Calculations on Ba2Zr6BCl17 (space group I4/m) with r2SCAN+rVV10 shifted to the HSE06 gap yield a calculated absorption threshold measured from the band-gap energy of 0.04 eV, a lowest photon energy with direct absorption coefficient α_dir ≥ 10 μm⁻¹ of 1.94 eV, a linear absorption coefficient (direct transitions, 589 nm) of 1.5 per μm and an ideal solar cell efficiency η (thickness L = 0.5 μm, direct absorption) of 16.2 %.

Calculations on K6O2IBr (space group P4/mmm) with r2SCAN+rVV10 shifted to the HSE06 gap yield a calculated absorption threshold measured from the band-gap energy of 0.04 eV, a lowest photon energy with direct absorption coefficient α_dir ≥ 10 μm⁻¹ of 5.06 eV, a linear absorption coefficient (direct transitions, 589 nm) of 0.00 per μm and an ideal solar cell efficiency η (thickness L = 0.5 μm, direct absorption) of 14.7 %.

Calculations on C15H9ClO2 (space group P-1) with r2SCAN+rVV10 shifted to the HSE06 gap yield a calculated absorption threshold measured from the band-gap energy of 0.05 eV, a lowest photon energy with direct absorption coefficient α_dir ≥ 10 μm⁻¹ of 3.25 eV, a linear absorption coefficient (direct transitions, 589 nm) of 0.00 per μm and an ideal solar cell efficiency η (thickness L = 0.5 μm, direct absorption) of 2.5 %.

Calculations on PtLa6O12 (space group R-3, #148) with r2SCAN shifted to the HSE06 gap yield a calculated absorption threshold measured from the band-gap energy of 0.02 eV, a lowest photon energy with direct absorption coefficient α_dir ≥ 10 μm⁻¹ of 1.18 eV, a linear absorption coefficient (direct transitions, 589 nm) of 27 per μm and an ideal solar cell efficiency η (thickness L = 0.5 μm, direct absorption) of 28.7 %.

With r2SCAN shifted to the HSE06 gap + spin-orbit coupling, we obtain for BiMg2Cs2P (space group P4mm, #99) a calculated absorption threshold measured from the band-gap energy of 0.43 eV, a lowest photon energy with direct absorption coefficient α_dir ≥ 10 μm⁻¹ of 2.48 eV, a linear absorption coefficient (direct transitions, 589 nm) of 4.6 per μm and an ideal solar cell efficiency η (thickness L = 0.5 μm, direct absorption) of 20.5 %.

Calculations on Zr6FeBr14 (space group Cmce, #64) with r2SCAN+rVV10 shifted to the HSE06 gap yield a calculated absorption threshold measured from the band-gap energy of 0.10 eV, a lowest photon energy with direct absorption coefficient α_dir ≥ 10 μm⁻¹ of 2.38 eV, a linear absorption coefficient (direct transitions, 589 nm) of 0.00 per μm and an ideal solar cell efficiency η (thickness L = 0.5 μm, direct absorption) of 17.2 %.

With r2SCAN shifted to the HSE06 gap, we obtain for AlMg3Sb3 (space group Pnma, #62) a calculated absorption threshold measured from the band-gap energy of 1.01 eV, a lowest photon energy with direct absorption coefficient α_dir ≥ 10 μm⁻¹ of 1.56 eV, a linear absorption coefficient (direct transitions, 589 nm) of 28 per μm and an ideal solar cell efficiency η (thickness L = 0.5 μm, direct absorption) of 1.1 %.

Calculations on MnCd3Te4 (space group Pmm2, #25) with r2SCAN+rVV10 shifted to the HSE06 gap yield a calculated absorption threshold measured from the band-gap energy of 0.05 eV, a lowest photon energy with direct absorption coefficient α_dir ≥ 10 μm⁻¹ of 2.84 eV, a linear absorption coefficient (direct transitions, 589 nm) of 2.1 per μm and an ideal solar cell efficiency η (thickness L = 0.5 μm, direct absorption) of 21.1 %.

With r2SCAN+rVV10 shifted to the HSE06 gap, we obtain for InTeSe (space group P21/c, #14) a calculated absorption threshold measured from the band-gap energy of 0.19 eV, a lowest photon energy with direct absorption coefficient α_dir ≥ 10 μm⁻¹ of 1.74 eV and an ideal solar cell efficiency η (thickness L = 0.5 μm, direct absorption) of 26.7 %.

With r2SCAN+rVV10 shifted to the HSE06 gap, we obtain for InCsIBr (space group Pm, #6) a calculated absorption threshold measured from the band-gap energy of 0.41 eV, a lowest photon energy with direct absorption coefficient α_dir ≥ 10 μm⁻¹ of 3.46 eV, a linear absorption coefficient (direct transitions, 589 nm) of 0.00 per μm and an ideal solar cell efficiency η (thickness L = 0.5 μm, direct absorption) of 6.9 %.

Calculations on SnHgK2Se4 (space group I-42m, #121) with r2SCAN+rVV10 shifted to the HSE06 gap yield a calculated absorption threshold measured from the band-gap energy of 0.07 eV, a lowest photon energy with direct absorption coefficient α_dir ≥ 10 μm⁻¹ of 2.86 eV, a linear absorption coefficient (direct transitions, 589 nm) of 0.00 per μm and an ideal solar cell efficiency η (thickness L = 0.5 μm, direct absorption) of 11.8 %.

With r2SCAN shifted to the HSE06 gap + spin-orbit coupling, we obtain for MoW2Te2Se4 (space group P3m1, #156) a calculated absorption threshold measured from the band-gap energy of 0.70 eV, a lowest photon energy with direct absorption coefficient α_dir ≥ 10 μm⁻¹ of 1.77 eV, a linear absorption coefficient (direct transitions, 589 nm) of 19 per μm and an ideal solar cell efficiency η (thickness L = 0.5 μm, direct absorption) of 10.6 %.

With r2SCAN+rVV10 shifted to the HSE06 gap, we obtain for CsAt2F (space group P4/mmm, #123) a calculated absorption threshold measured from the band-gap energy of 1.46 eV and a lowest photon energy with direct absorption coefficient α_dir ≥ 10 μm⁻¹ of 3.36 eV.

Calculations on MnP5O15 (space group P21/m) with r2SCAN+U+rVV10 shifted to the HSE06 gap yield a calculated absorption threshold measured from the band-gap energy of 0.01 eV, a lowest photon energy with direct absorption coefficient α_dir ≥ 10 μm⁻¹ of 3.11 eV, a linear absorption coefficient (direct transitions, 589 nm) of 0.00 per μm and an ideal solar cell efficiency η (thickness L = 0.5 μm, direct absorption) of 9.7 %.

With r2SCAN+rVV10 shifted to the HSE06 gap, we obtain for C16H28N2O10PtS4 (space group P-1, #2) a calculated absorption threshold measured from the band-gap energy of 0.13 eV, a lowest photon energy with direct absorption coefficient α_dir ≥ 10 μm⁻¹ of 2.32 eV, a linear absorption coefficient (direct transitions, 589 nm) of 0.00 per μm and an ideal solar cell efficiency η (thickness L = 0.5 μm, direct absorption) of 15.8 %.

With r2SCAN+rVV10 shifted to the HSE06 gap, we obtain for Bi2TeS2 (space group R3m) a calculated absorption threshold measured from the band-gap energy of 0.15 eV, a lowest photon energy with direct absorption coefficient α_dir ≥ 10 μm⁻¹ of 1.84 eV, a linear absorption coefficient (direct transitions, 589 nm) of 18 per μm and an ideal solar cell efficiency η (thickness L = 0.5 μm, direct absorption) of 29.3 %.

Calculations on K3Y3TeS8 (space group R-3m) with r2SCAN+rVV10 shifted to the HSE06 gap yield a calculated absorption threshold measured from the band-gap energy of 0.17 eV, a lowest photon energy with direct absorption coefficient α_dir ≥ 10 μm⁻¹ of 2.71 eV, a linear absorption coefficient (direct transitions, 589 nm) of 0.00 per μm and an ideal solar cell efficiency η (thickness L = 0.5 μm, direct absorption) of 9.1 %.

With r2SCAN+rVV10 shifted to the HSE06 gap, we obtain for Pu2PaCs2Se6 (space group C2/m, #12) a calculated absorption threshold measured from the band-gap energy of 0.00 eV, a lowest photon energy with direct absorption coefficient α_dir ≥ 10 μm⁻¹ of 2.23 eV, a linear absorption coefficient (direct transitions, 589 nm) of 0.00 per μm and an ideal solar cell efficiency η (thickness L = 0.5 μm, direct absorption) of 10.9 %.

With r2SCAN+rVV10 shifted to the HSE06 gap, we obtain for In2CdBr4 (space group Pbam, #55) a calculated absorption threshold measured from the band-gap energy of 0.15 eV, a lowest photon energy with direct absorption coefficient α_dir ≥ 10 μm⁻¹ of 3.57 eV, a linear absorption coefficient (direct transitions, 589 nm) of 0.00 per μm and an ideal solar cell efficiency η (thickness L = 0.5 μm, direct absorption) of 9.3 %.

Calculations on TiAg2K2S4 (space group C222, #21) with r2SCAN+rVV10 shifted to the HSE06 gap yield a calculated absorption threshold measured from the band-gap energy of 0.48 eV, a lowest photon energy with direct absorption coefficient α_dir ≥ 10 μm⁻¹ of 3.39 eV, a linear absorption coefficient (direct transitions, 589 nm) of 0.00 per μm and an ideal solar cell efficiency η (thickness L = 0.5 μm, direct absorption) of 4.7 %.

Calculations on AgLaTe2 (space group P-421m, #113) with r2SCAN+rVV10 shifted to the HSE06 gap yield a calculated absorption threshold measured from the band-gap energy of 0.34 eV, a lowest photon energy with direct absorption coefficient α_dir ≥ 10 μm⁻¹ of 2.62 eV, a linear absorption coefficient (direct transitions, 589 nm) of 1.7 per μm and an ideal solar cell efficiency η (thickness L = 0.5 μm, direct absorption) of 17.8 %.

With r2SCAN+rVV10 shifted to the HSE06 gap, we obtain for ZnNa2Po2 (space group Ibam, #72) a calculated absorption threshold measured from the band-gap energy of 0.05 eV, a lowest photon energy with direct absorption coefficient α_dir ≥ 10 μm⁻¹ of 2.37 eV, a linear absorption coefficient (direct transitions, 589 nm) of 4.2 per μm and an ideal solar cell efficiency η (thickness L = 0.5 μm, direct absorption) of 28.3 %.

With r2SCAN+rVV10 shifted to the HSE06 gap, we obtain for K10O3Br4 (space group I4/mmm, #139) a calculated absorption threshold measured from the band-gap energy of 0.12 eV, a lowest photon energy with direct absorption coefficient α_dir ≥ 10 μm⁻¹ of 5.59 eV, a linear absorption coefficient (direct transitions, 589 nm) of 0.00 per μm and an ideal solar cell efficiency η (thickness L = 0.5 μm, direct absorption) of 14.7 %.

With r2SCAN+rVV10 shifted to the HSE06 gap, we obtain for ordered Cs0.5K0.5Po (space group P-6m2, #187) a calculated absorption threshold measured from the band-gap energy of 1.17 eV, a lowest photon energy with direct absorption coefficient α_dir ≥ 10 μm⁻¹ of 2.59 eV, a linear absorption coefficient (direct transitions, 589 nm) of 0.95 per μm and an ideal solar cell efficiency η (thickness L = 0.5 μm, direct absorption) of 8.2 %.